Task: estimate the DFT (r2SCAN) result for intermetallic CoNi4 (space group No. 87).
Answer: magnetic moment per formula unit 4.76 μB

Task: estimate the r²SCAN+rVV10 result for BaBiSnF7 (space group P-1).
Answer: net magnetic moment 0.00 μB/formula unit

Q: What does DFT-PBE give for intermetallic HoTl (space group No. 63) (remark: 4f moments left out)?
A: The magnetic moment per formula unit is 0.00 μB.

Task: estimate the DFT (r2SCAN) result for corundum-type In2O3 (space group R-3c).
Answer: magnetic moment 0.00 μB per formula unit

Task: estimate the DFT (r2SCAN) result for the magnesium beryllium carbide MgBeC (space group No. 129).
Answer: net moment per formula unit 0.00 μB

Q: What does DFT (r2SCAN) give for the hafnium titanium tin oxide HfTiSnO6 (space group No. 14)?
A: The total magnetic moment is 0.00 μB/formula unit.

Q: What does r²SCAN+U give for KLiMn2Si4O12 (space group No. 5) (remark: the magnetic order is undecided)?
A: The total magnetic moment per formula unit is 8.0 μB.

Q: What does DFT (r2SCAN) give for the sodium platinum hydride NaPtH3 (space group No. 221)?
A: The total spin moment per formula unit is 0.00 μB.

Q: What does PBE+U give for H4Pb2CuO4Cl2 (space group No. 99) (remark: other calculations of this phase find no net moment)?
A: The magnetic moment is 1.00 μB/formula unit.

Task: estimate the r²SCAN+rVV10 result for the strontium bismuth nitride Sr9Bi3N2 (space group No. 164).
Answer: magnetic moment 0.00 μB per formula unit

Q: What does HSE06+D3 give for intermetallic SrCaSn (space group No. 62)?
A: The net moment per formula unit is 0.00 μB.

Task: estimate the DFT (r2SCAN) result for La4CuAlAs2F2 (space group P63/mmc).
Answer: magnetic moment 0.00 μB/formula unit

Task: estimate the HSE06+D3 result for V3As2Se3 (space group No. 11) (remark: the magnetic order is undecided).
Answer: net magnetic moment 0.00 μB/formula unit

Q: What does DFT (r2SCAN) give for eta-Ta2N3 (space group Pnma)?
A: The magnetic moment is 0.00 μB/formula unit.

Task: estimate the DFT (r2SCAN) result for Mg2CdSb2 (space group P-4m2).
Answer: magnetic moment 0.00 μB/formula unit

Task: estimate the DFT (r2SCAN) result for the actinium platinum oxide Ac3PtO6 (space group No. 10).
Answer: total spin moment per formula unit 0.00 μB